PBE0 gives tetragonal Cu2BaS2 (applied [001]–[100] shear of +5.4%) a computed minimum direct band gap of 1.555 eV. When unstrained Cu2BaS2 (α, Pnma) is measured, the band gap is 2.3 eV.